HSE06 with spin–orbit coupling predicts that negative charge carriers (e⁻) in YCo₃O₆ in #12 has a Seebeck coefficient at 600 K (doping 1e+18 per cm³) of -772 μV/K, a Seebeck coefficient at 600 K (doping 1e+19 per cm³) of -574 μV/K, a Seebeck coefficient at 600 K (doping 1e+20 per cm³) of -377 μV/K and a Seebeck coefficient at 600 K (doping 1e+21 per cm³) of -191 μV/K.

HSE06 with spin–orbit coupling predicts that negative charge carriers (e⁻) in NaInW₂O₈ in #13 (remark: The electrons are so heavy that they may hop rather than move in bands, which the calculation assumes) has a Seebeck coefficient at 600 K (doping 1e+18 per cm³) of -808 μV/K, a Seebeck coefficient at 600 K (doping 1e+19 per cm³) of -609 μV/K, a Seebeck coefficient at 600 K (doping 1e+20 per cm³) of -411 μV/K and a Seebeck coefficient at 600 K (doping 1e+21 per cm³) of -209 μV/K.